{"compound": "rhombohedral Bi₂ZnMnO₆", "space_group": "R3, no. 146", "method": "r²SCAN+U", "rigidity modulus [GPa]": 35.4, "E [GPa]": 96.4, "Poisson coefficient": 0.36, "mass density [g cm⁻³]": 8.70, "incompressibility K [GPa]": 111, "A_U": 4.4}
{"compound": "hexagonal Nb₄Cu₃", "space_group": "P6/mmm, no. 191", "method": "HISS", "remark": "without LO-TO splitting", "highest Γ-point phonon frequency [cm⁻¹]": 283}